When Po_Be^× in zinc-blende BePo (32-atom cell) is calculated with r2SCAN meta-GGA, the mean outward shift of the defect site's first shell of neighbours is 0.538 Å and the largest shift of a host atom is 0.538 Å.

When V_Pd^× (next to 4 La and 8 Pd) in LaPd6Te2 [Cm] (36-atom cell) is calculated with r2SCAN meta-GGA, the mean outward shift of the defect site's first shell of neighbours is -0.008 Å and the largest shift of a host atom is 0.090 Å.

We ran r2SCAN meta-GGA on V_Cr^× in CrCo3 [P4/mmm] (32-atom cell) (remark: doubtful) and found that its mean outward shift of the defect site's first shell of neighbours is -0.009 Å and its largest shift of a host atom is 0.108 Å.

We ran r2SCAN meta-GGA on V_Hf^× (6-fold site) in Hf3B2Bi [P63/mmc] (36-atom cell) and found that its mean outward shift of the defect site's first shell of neighbours is 0.040 Å and its largest shift of a host atom is 0.056 Å.

When C_Si^× (site 2 of 2) in TiMoSi2C4 [P3m1] (32-atom cell) is calculated with r2SCAN meta-GGA, the mean outward shift of the defect site's first shell of neighbours is -0.200 Å and the largest shift of a host atom is 0.276 Å.

When V_O^× (next to 5 Ba and 1 La) in Ba3LaO4 [C2/m] (32-atom cell) is calculated with r2SCAN meta-GGA, the mean outward shift of the defect site's first shell of neighbours is 0.089 Å and the largest shift of a host atom is 0.123 Å.

When V_N^× (next to 3 Y and 3 Zr) in Y2Zr2N3 [P-1] (35-atom cell) is calculated with r2SCAN meta-GGA, the mean outward shift of the defect site's first shell of neighbours is 0.081 Å and the largest shift of a host atom is 0.109 Å.